Calculated properties

formula & symmetry & functional & result \\
\hline
SnZn₂GeP₄ & I4̄ & LDA & unit cell volume (16 atoms) 330.2 Å³ \\
zinc-blende cadmium selenide & F4̄3m & bond-order (force field) & unit-cell volume 220.8 Å³; number of formula units Z 4 \\
Mo₆NbTa & P4/mmm & r2SCAN & volume of the conventional unit cell 129.0 Å³; number of formula units Z 1; volume per atom 16.13 Å³ \\
Mo (molybdenum) & - & LDA & volume of the unit cell (2 atoms) 30.34 Å³ \\